Computed values

Crystal & Space group & Theory & Result \\
\hline
Sc2Rh4CuPtB2 & I4/mmm & mBEEF & unit cell volume 271.6 Å³; number of atoms in the cell 20 \\
lanthanum niobate & I4$_1$/a & r²SCAN+rVV10 & unit cell volume 335.6 Å³; number of atoms in the cell 24 \\
NaInSe$_2$ & P$\bar{3}$m1 & PET-OMat-S (machine-learned potential) & unit cell volume (Z = 1) 100.5 Å³ \\
NdCuAl & P$\bar{6}$2m & PET-OMat-S (machine-learned potential) & unit-cell volume 185.9 Å³; number of atoms in the cell 9 \\
CsAuCuCl$_3$ & Ama2 & DFT-PBE & conventional cell volume 766.9 Å³; number of atoms in the cell 24 \\
MnRuNiAl & F-43m & r²SCAN+rVV10 & volume of the conventional unit cell 201.1 Å³; number of formula units Z 4 \\
PbHg2Zn2Se5 & I-4m2 & DFT-PBEsol & unit cell volume (20 atoms) 553.3 Å³ \\
InBPSb & R3m & PBE+rVV10L & unit cell volume (hexagonal axes) 264.8 Å³; number of formula units Z 3; volume per atom 22.07 Å³ \\
Mg2FeOsO6 & R3 & r²SCAN+U & cell volume V (hexagonal axes) 314.7 Å³; number of atoms in the cell 30; volume per atom 10.49 Å³ \\
lithium hexafluoroaluminate & R3 & DFT (r2SCAN) & cell volume V (hexagonal axes, 30 atoms) 275.4 Å³ \\
Zn$_3$Ge$_3$N$_4$ & P1 & DFT (r2SCAN) & unit cell volume 1042 Å³; number of atoms in the cell 80; volume per atom 13.03 Å³ \\
VMo$_3$ & Fm$\bar{3}$m & DFT-PBEsol & conventional cell volume (16 atoms) 235.2 Å³; volume per atom 14.70 Å³ \\
CdZnS2 & P4/mmm & DFT (LDA) & volume of the conventional unit cell 69.19 Å³; number of formula units Z 1 \\
Ti$_4$TaN$_5$ & I4/m & DFT (r2SCAN) & unit cell volume (Z = 2) 194.6 Å³ \\
AsI$_2$ & P$\bar{1}$ & PBEsol+D3(BJ) & cell volume V 193.1 Å³; number of formula units Z 2 \\
Fe$_3$IrSi$_4$ & R3 & PET-OMat-S (machine-learned potential) & unit cell volume (hexagonal axes) 281.5 Å³; number of atoms in the cell 24 \\
LaCoSn4 & Cmcm & DFT (r2SCAN) & unit cell volume (24 atoms) 567.3 Å³ \\
HgSb4S8 & C2/c & PBE0 & unit cell volume (Z = 8) 2750 Å³ \\
Cd$_3$Ir$_2$Ag & P4/mmm & hybrid DFT (HSE06) & unit-cell volume 103.4 Å³; number of atoms in the cell 6 \\
NbVC & P3m1 & DFT-PBEsol & unit cell volume 36.75 Å³; number of atoms in the cell 3 \\
chromium arsenide & P6$_3$/mmc & DFT (r2SCAN) & cell volume V 66.84 Å³; number of formula units Z 2; volume per atom 16.71 Å³ \\
VIrCoGa & F$\bar{4}$3m & DFT-PBEsol & cell volume 204.1 Å³; number of formula units Z 4 \\
MgNiRhIn & F$\bar{4}$3m & DFT (r2SCAN) & volume of the unit cell (Z = 4) 240.6 Å³ \\
MgLa$_2$TiO$_6$ & R$\bar{3}$ & DFT-PBEsol & unit-cell volume (hexagonal axes) 358.7 Å³; number of atoms in the cell 30; volume per atom 11.96 Å³ \\
BaMgO2 & P3121 & PBEsol+D3 & unit cell volume (12 atoms) 200.4 Å³ \\
Sc2Te3 & Fddd & hybrid DFT (HSE06) & unit cell volume 2413 Å³; number of formula units Z 16 \\
Tl2PtCl6 & Fm-3m & r²SCAN+rVV10 & cell volume V (Z = 4) 910.8 Å³; volume per atom 25.30 Å³ \\
CsBiSe$_2$ & R$\bar{3}$m & r²SCAN+rVV10 & unit cell volume (hexagonal axes) 402.4 Å³; number of formula units Z 3; volume per atom 33.53 Å³ \\
Pb$_2$Sn$_2$MgS$_5$ & R3m & MACE-MPA-0 (machine-learned potential) & unit cell volume (hexagonal axes, Z = 3) 735.0 Å³ \\
InSbTe$_4$ & Cmc2$_1$ & r²SCAN+rVV10 & unit cell volume 879.1 Å³; number of atoms in the cell 24 \\
HfV$_2$O$_6$ & Pbcn & hybrid DFT (HSE06) & unit cell volume (36 atoms) 365.8 Å³ \\
Be$_2$Cl$_3$F & I4$_1$/acd & DFT-PBEsol & unit cell volume 2174 Å³; number of atoms in the cell 96 \\